r2SCAN gives Sn (C2/m, No. 12) an average nearest-neighbor distance at the 4-coordinate Sn site of 2.848 angstrom.